First-principles data

* Ir2ScSi2 (space group No. 139): r²SCAN energy above the ground-state hull 0.0 meV atom⁻¹, crystal binding energy relative to isolated atoms 6.58 eV per atom, density of states at the Fermi level 0.38 per eV per atom, Sommerfeld constant without mass enhancement 4.45 mJ/(mol K²), theoretical density 10.33 g/cm³, formation energy with SOC -1.037 eV per atom
* Ti6Pd5Pt (space group Immm): r²SCAN energy above the ground-state hull 26 meV atom⁻¹, crystal binding energy relative to isolated atoms 5.15 eV per atom, density of states at the Fermi level 0.79 per eV per atom, Sommerfeld constant without mass enhancement 22.2 mJ/(mol K²), theoretical density 9.10 g/cm³, formation energy with SOC -0.623 eV per atom
* Ga4Pt6Y (space group No. 187): r²SCAN energy above the ground-state hull 8 meV atom⁻¹, crystal binding energy relative to isolated atoms 5.37 eV per atom, density of states at the Fermi level 0.43 per eV per atom, Sommerfeld constant without mass enhancement 11.2 mJ/(mol K²), theoretical density 14.21 g/cm³, formation energy with SOC -0.824 eV per atom
* TaTe2 (space group No. 166): r²SCAN+rVV10 energy above the ground-state hull 41 meV atom⁻¹, crystal binding energy relative to isolated atoms 4.84 eV per atom, density of states at the Fermi level 0.63 per eV per atom, Sommerfeld constant without mass enhancement 4.47 mJ/(mol K²), theoretical density 8.75 g/cm³, formation energy with SOC -0.381 eV per atom; vs measured: density = 9.4 g/cm³ (rhombohedral)
* AuPtMg2 (space group No. 123): r²SCAN energy above the ground-state hull 20 meV atom⁻¹, crystal binding energy relative to isolated atoms 3.87 eV per atom, density of states at the Fermi level 0.25 per eV per atom, Sommerfeld constant without mass enhancement 2.36 mJ/(mol K²), theoretical density 11.13 g/cm³, formation energy with SOC -0.723 eV per atom
* FrCm2Cl8 (space group No. 65): r²SCAN+rVV10 energy above the ground-state hull 18 meV atom⁻¹, density of states at the Fermi level 0.04 per eV per atom, Sommerfeld constant without mass enhancement 0.12 ×10⁻⁴ k_B/K per atom, theoretical density 5.35 g/cm³, total magnetic moment 0.00 μB per formula unit, formation energy with SOC -2.337 eV per atom
* Pt2Rh4Ta (space group No. 1): r²SCAN energy above the ground-state hull 34 meV atom⁻¹, crystal binding energy relative to isolated atoms 6.28 eV per atom, density of states at the Fermi level 0.86 per eV per atom, Sommerfeld constant without mass enhancement 14.21 mJ/(mol K²), theoretical density 15.94 g/cm³, formation energy with SOC -0.407 eV per atom
* AuNi4N (space group No. 15): r²SCAN energy above the ground-state hull 87 meV atom⁻¹, crystal binding energy relative to isolated atoms 4.42 eV per atom, density of states at the Fermi level 0.67 per eV per atom, Sommerfeld constant without mass enhancement 9.42 mJ/(mol K²), theoretical density 11.12 g/cm³, formation energy with SOC 0.041 eV per atom
* SnNiFeMn (space group No. 216): r²SCAN energy above the ground-state hull 97 meV atom⁻¹, crystal binding energy relative to isolated atoms 4.00 eV per atom, density of states at the Fermi level 0.44 per eV per atom, Sommerfeld constant without mass enhancement 4.16 mJ/(mol K²), theoretical density 8.72 g/cm³, formation energy with SOC -0.051 eV per atom
* SnYTe (space group No. 129): r²SCAN+rVV10 energy above the ground-state hull 22 meV atom⁻¹, crystal binding energy relative to isolated atoms 4.59 eV per atom, density of states at the Fermi level 0.46 per eV per atom, Sommerfeld constant without mass enhancement 3.27 mJ/(mol K²), theoretical density 6.66 g/cm³, formation energy with SOC -1.146 eV per atom
* In2PtBa3 (space group No. 15): r²SCAN energy above the ground-state hull 65 meV atom⁻¹, crystal binding energy relative to isolated atoms 3.39 eV per atom, density of states at the Fermi level 0.69 per eV per atom, Sommerfeld constant without mass enhancement 9.72 mJ/(mol K²), theoretical density 6.19 g/cm³, formation energy with SOC -0.611 eV per atom
* MnNaCl5 (space group No. 15): r²SCAN+U+rVV10 energy above the ground-state hull 74 meV atom⁻¹, density of states at the Fermi level 0.25 per eV per atom, Sommerfeld constant without mass enhancement 4.20 mJ/(mol K²), theoretical density 2.65 g/cm³